Crystal, Space group, Theory, Energy separation ΔE to the next valence band [eV]
Mo4Nd2TlLiO16, C2/c, DFT-r2SCAN, 0.00